First-principles data

Task: estimate the DFT-r2SCAN result for a neutral N vacancy in RbUO2(NO3)3 in R-3c (N-rich).
Answer: formation energy 2.4 eV

Task: estimate the DFT-r2SCAN result for LaSiF in Cmcm.
Answer: states at the Fermi level per eV per atom of its element (La 5d) 0.35, states at the Fermi level per eV per atom of its element (La 4f) 0.066, states at the Fermi level per eV per atom of its element (Si 3p) 0.092 and states at the Fermi level per eV per atom of its element (F 2p) 0.013

Q: What does r²SCAN+rVV10 give for C$_{16}$H$_{12}$BF$_{4}$FeNO$_{2}$ in P$\bar{1}$?
A: The field gradient Vzz (N) is -3.82 ×10²¹ V/m², the field gradient's asymmetry (N) is 0.07, the quadrupole coupling size (N) is 1.89 MHz, the highest NQR line (N) is 1.45 MHz, the field gradient Vzz (Fe) is 8.00 ×10²¹ V/m² and the field gradient's asymmetry (Fe) is 0.61.

Q: What does DFT-r2SCAN give for ZrAlSb$_{2}$ in Amm2?
A: The mean Bader charge (Zr) is 1.38 e, the mean Bader charge (Al) is 0.95 e and the mean Bader charge (Sb) is -1.17 e.